Computed values

HSE06 with spin-orbit coupling gives CuSbPoI2 in P3m1, no. 156 an α_R (VBM, HSE06) of 3.59 eV Å, an overall uniaxial spin fraction at the conduction band minimum in HSE06 of 50 %, an E_g^dir − E_g (HSE06+SOC) of 0.02 eV, an overall uniaxial spin fraction at the valence band maximum in HSE06 of 50 % and a valence-band-edge valley splitting calculated with HSE06 of 0.000 meV.